Simulation summary

CsPSO2 [Immm] / MACE-MPA-0+D3(BJ) (machine-learned potential) (remark: doubtful: the cell and its end members may not have kept one structure) / energy of mixing from CsPS3 and CsPO3 in the Immm structure: 83.35 meV/atom